First-principles data

Task: estimate the r²SCAN+rVV10 result for orthorhombic K2Hg3Ge2Se8 in Aea2.
Answer: hole mass along the b-axis 0.67 m0, effective mass of holes in the a direction 0.82 m0 and hole mass parallel to the c-axis 0.85 m0

Q: What does r2SCAN give for orthorhombic NbVB3 in Cmcm?
A: The Nb-4d N(E_F) per eV per Nb atom is 0.52, the V-3d N(E_F) per eV per V atom is 1.00 and the B-2p N(E_F) per eV per B atom is 0.075.

Q: What does r²SCAN with hybrid band edges give for a-Zr0.6Zn0.4O1.6/GaN (remark: a learned potential made the glass)?
A: The valence-band offset ΔE_v (barrier for holes) is 0.872 eV.

Q: What does PBEsol give for trigonal Ga3AlN2P2 in P3m1?
A: The stiffness matrix element C44 is 51.80 GPa, the Poisson's ratio (Hill) is 0.280, the Vickers hardness H_V from an empirical formula is 8.954 GPa, the polycrystalline P-wave velocity is 6.622 km s⁻¹, the aggregate shear-wave velocity V_S is 3.659 km s⁻¹ and the Debye characteristic temperature from elastic data is 489.1 K.

Q: What does r²SCAN with HSE06's shift give for amorphous Hf61Al22Si17 oxynitride with 38% N (remark: a learned potential made the glass)?
A: The calculated optical gap E_opt from Tauc extrapolation is 3.798 eV and the index of refraction (n) for 633 nm light is 2.178.

Q: What does r2SCAN give for BaZn2 in C2/m?
A: The interband contribution to ε_2 at 0.5 eV is 54, the interband contribution to ε_2 at 0.75 eV is 48, the interband contribution to ε_2 at 1 eV is 34, the interband contribution to ε_2 at 1.25 eV is 25, the interband contribution to ε_2 at 1.5 eV is 21 and the interband contribution to ε_2 at 2 eV is 14.

Task: estimate the r²SCAN+rVV10 result for rhombohedral Ba3CeMgS6 in R-3c.
Answer: average Bader volume of Ba 26.2 Å^3, average Bader volume of Ce 19.5 Å^3, average Bader volume of Mg 5.6 Å^3 and average Bader volume of S 30.7 Å^3

Task: estimate the r2SCAN result for grandidierite (MgAl3SiO6(BO3)).
Answer: 2p-projected electron count per O site in the occupied bands 5.2 and oxygen 2p band centre (filled states only, valence band top at zero) -2.77 eV

Q: What does SevenNet-l3i5 (machine-learned potential) give for orthorhombic LaYFe2Ge2Si4 in Amm2?
A: The bulk modulus is 114 GPa.

Task: estimate the r2SCAN result for HfSn in P213.
Answer: V_zz at the Hf nucleus 6.95 ×10²¹ V/m², quadrupole asymmetry parameter for hafnium 0.00, magnitude of the Hf quadrupole coupling constant 566 MHz, highest pure quadrupole resonance frequency of hafnium 121 MHz, V_zz at the Sn nucleus -11.9 ×10²¹ V/m² and quadrupole asymmetry parameter for tin 0.00

Task: estimate the r2SCAN result for tetragonal YScAl2 in P4/mmm.
Answer: V_zz at the Y nucleus -1.69 ×10²¹ V/m², quadrupole asymmetry parameter for yttrium 0.00, V_zz at the Sc nucleus 0.52 ×10²¹ V/m², quadrupole asymmetry parameter for scandium 0.00, magnitude of the Sc quadrupole coupling constant 2.75 MHz and highest pure quadrupole resonance frequency of scandium 0.589 MHz

Q: What does r²SCAN+SOC give for cubic V3Sn in Pm-3n?
A: The orbital magnetic moment of vanadium with spins along [1 −1 −1] is -0.018 μB and the orbital magnetic moment of vanadium with spins along [110] is -0.019 μB.